Simulation summary

r2SCAN gives Ca3CoC3N3 (P6_3/m) an entropy of lattice vibrations at 50 K of 16 J/(mol K), an entropy of lattice vibrations at 100 K of 58 J/(mol K), an entropy of lattice vibrations at 200 K of 140 J/(mol K), an entropy of lattice vibrations at 298 K of 206 J/(mol K), an entropy of lattice vibrations at 600 K of 346 J/(mol K) and an entropy of lattice vibrations at 1000 K of 462 J/(mol K).
PET-MAD, harmonic, at constant volume, on a structure that the potential relaxed and DFT didn't gives Sn5GaSr (P3m1) a lattice specific heat Cv at 298 K (harmonic phonons, ML potential) of 168.7 J/(mol K).
PBEsol+DMFT predicts that PdTiSc (P-62m) (at the lattice parameters of ScTiNi) has a Sommerfeld coefficient of 5.475 mJ/(mol K²).
r2SCAN+rVV10 predicts that KFrSb3 (Fmmm) has a formation energy relative to the convex hull of 36 meV/atom, a DOS(EF) of 0.03 per eV per atom, a bare Sommerfeld coefficient of 0.35 mJ/(mol K²), a volumetric mass density of 4.77 g/cm^3 and a DFT+SOC formation energy of -0.444 eV/atom.